DFT results

DFT-LDA predicts that trigonal TiSiC$_2$ (space group P3m1, No. 156) has a unit cell volume of 90.81 Å³ and a number of atoms in the cell of 8.
rev-vdW-DF2 gives hcp Gd (space group P63/mmc) a unit cell volume (2 atoms) of 63.24 Å³ and a volume per atom of 31.62 Å³.
r²SCAN+rVV10 gives TiMnAuP (space group Pmm2) a unit cell volume of 1276 Å³ and a number of atoms in the cell of 80.
r²SCAN+rVV10 predicts that rhombohedral Li$_2$SnSe$_3$ (space group R$\bar{3}$, No. 148) has a unit cell volume (hexagonal axes) of 743.8 Å³, a number of formula units Z of 6 and a volume per atom of 20.66 Å³.
r²SCAN predicts that cubic FeN$_4$ (iron tetranitride) (space group Fd$\bar{3}$m, No. 227) has a unit cell volume (40 atoms) of 1381 Å³.
r²SCAN predicts that MgPd8P2 (space group C2/m) has a unit cell volume of 330.7 Å³ and a number of atoms in the cell of 22.
vdW-DF2 predicts that Hf2V3Ni (space group R-3m) has a unit cell volume (hexagonal axes) of 297.1 Å³ and a number of atoms in the cell of 18.
r²SCAN+U+rVV10 gives monoclinic Sr$_2$CoO$_3$Br (space group P2$_1$/m, No. 11) a unit cell volume of 231.6 Å³, a number of formula units Z of 2 and a volume per atom of 16.54 Å³.